Simulation summary

| Crystal | Symmetry | Method | ε_1 at 633 nm | Imaginary permittivity ε″ at 633 nm |
|---|---|---|---|---|
| TaSe | R-3m, no. 166 | r2SCAN+rVV10 | 16 | 13 |
| Sc3Pt3Al2 | P63/mcm | r²SCAN | -2.5 | 16 |
| Sr2Au2In | C2/c, no. 15 | r²SCAN | -11 | 11 |
| ordered Mg0.25Zn0.75Ni | P4/mmm, no. 123 | r²SCAN | -8.5 | 14 |